{"compound": "K2OsMoO6", "space_group": "P4/mmm, No. 123", "method": "PBE", "unit cell volume (10 atoms) [Å³]": 121.6, "volume per atom [Å³]": 12.16}
{"compound": "Ca2TiSnO6", "space_group": "P4mm, No. 99", "method": "MACE-MPA-0+D3(BJ) (machine-learned potential)", "unit cell volume (Z = 1) [Å³]": 126.0}
{"compound": "BaSrSb", "space_group": "P4/nmm, No. 129", "method": "PET-OMat-S (machine-learned potential)", "unit cell volume (6 atoms) [Å³]": 248.7}
{"compound": "cubic germanium selenide", "method": "MACE-MPA-0 (machine-learned potential)", "unit cell volume [Å³]": 181.5, "number of atoms in the cell": 8}
{"compound": "NaLiSb2Se4", "space_group": "Pmm2, No. 25", "method": "PBE", "unit cell volume [Å³]": 203.8, "number of formula units Z": 1}
{"compound": "CdSe (cadmium selenide)", "space_group": "Fm-3m, No. 225", "method": "r2SCAN", "unit cell volume (8 atoms) [Å³]": 184.8}
{"compound": "Pd4Zn3Si", "space_group": "I4/mmm, No. 139", "method": "r2SCAN", "unit cell volume (Z = 2) [Å³]": 221.6, "volume per atom [Å³]": 13.85}
{"compound": "wurtz-stannite Cu2FeSiS4", "method": "r2SCAN", "unit cell volume [Å³]": 286.2, "number of formula units Z": 2, "volume per atom [Å³]": 17.89}
{"compound": "Pb3ZnTaNbO9", "space_group": "P3m1, No. 156", "method": "r2SCAN", "unit cell volume [Å³]": 202.0, "number of atoms in the cell": 15}
{"compound": "Ge2SnSi3N8", "space_group": "C2, No. 5", "method": "LDA", "unit cell volume [Å³]": 299.2, "number of atoms in the cell": 28}
{"compound": "Hf3N4", "space_group": "C2/m", "method": "r2SCAN", "unit cell volume [Å³]": 183.5, "number of formula units Z": 2, "volume per atom [Å³]": 13.11}
{"compound": "Sr16Pb7TiO32", "space_group": "P2/m", "method": "r2SCAN", "unit cell volume [Å³]": 864.6, "number of atoms in the cell": 56}
{"compound": "B2 iron monoaluminide", "method": "PBE", "unit cell volume [Å³]": 23.79, "number of atoms in the cell": 2, "volume per atom [Å³]": 11.89}
{"compound": "Sb4Te3S3", "space_group": "Cm, No. 8", "method": "r2SCAN+rVV10", "unit cell volume [Å³]": 577.4, "number of formula units Z": 2}
{"compound": "AgSnCrSe3", "space_group": "Cmcm, No. 63", "method": "r2SCAN", "unit cell volume [Å³]": 567.7, "number of formula units Z": 4, "volume per atom [Å³]": 23.65}
{"compound": "InGaAl2PAs3", "space_group": "Amm2, No. 38", "method": "PBEsol", "unit cell volume [Å³]": 375.0, "number of atoms in the cell": 16}